## NbBeGe (Pnma, #62)
DFT-r2SCAN results
conventional cell volume (Z = 4): 160.6 Å³

## In6GaP7 (R3, #146)
DFT-r2SCAN results
conventional cell volume (hexagonal axes): 1044 Å³
number of atoms in the cell: 42

## Heusler Fe2MnSi
r²SCAN+D3 results
conventional cell volume (16 atoms): 170.6 Å³

## Al7VW12O48 (P1)
DFT-r2SCAN results
conventional cell volume (Z = 1): 1057 Å³